r²SCAN+rVV10 run on melt-quenched amorphous Ti₀.₇₁Nb₀.₀₉Te₀.₂O₂.₀₄ (remark: a learned potential made the glass; this method failed its lab check; its conductivities tend to be low) finished: Allen-Feldman thermal conductivity at room temperature = 0.906 W m-1 K-1, thermal diffusivity (300 K) = 0.384 mm²/s
r²SCAN+U+rVV10 run on CsW3Cl9 in P-3 finished: theoretical minimum vertical gap between the valence and conduction bands = 2.14 eV, theoretical fundamental gap including spin–orbit effects = 1.90 eV
HSE06 hybrid DFT run on ordered In₀.₅Al₀.₅BO₃ in R3̄ finished: theoretical minimum vertical gap between the valence and conduction bands = 6.06 eV
r2SCAN meta-GGA run on AlLaMnNi₃ in P6̄m2 finished: La 5d orbital occupancy per atom = 2.5, occupied La 5d band center relative to the Fermi level = -2.73 eV, La 4f orbital occupancy per atom = 0.2, occupied La 4f band center relative to the Fermi level = -1.81 eV, Mn 3d orbital occupancy per atom = 5.6, occupied Mn 3d band center relative to the Fermi level = -2.92 eV
r²SCAN with HSE06 band edges run on Ag₂BeS₄Si in I4̄, P(Si) (remark: further charges may be stable) finished: zero-phonon transition energy for hole capture by the q = -1 defect = 2.09 eV, E_rel (h⁺ capture at q = -1) = 0.66 eV, average phonon energy ⟨ħω⟩ for hole trapping at a defect of charge -1 = 34 meV, classical activation energy for non-radiative capture of a hole by the defect with charge -1 = 0.77 eV, free-to-bound emission peak (radiative hole capture, initial q = -1) = 1.43 eV, 300 K emission peak width (FWHM) for capture of a VBM hole by the -1 charge state = 0.46 eV
r²SCAN+U run on CrMgO₅Si in C2/c finished: Cr 3d orbital occupancy per atom = 3.9, occupied Cr 3d band centre relative to the VBM = -3.11 eV, Si 3p orbital occupancy per atom = 0.9, occupied Si 3p band centre relative to the VBM = -4.86 eV, O 2p orbital occupancy per atom = 5.1, occupied O 2p band centre relative to the VBM = -3.27 eV
r2SCAN meta-GGA run on Al₂Zr₃ in P4/mbm, at 10 GPa finished: electronic DOS in a window of about ±0.2 eV centered on the Fermi energy = 0.828 states/eV per atom
r²SCAN+rVV10 run on Se₈Ta₃V in R3̄m finished: closest V–Se contact distance = 2.56 Å, closest Ta–Se contact distance = 2.58 Å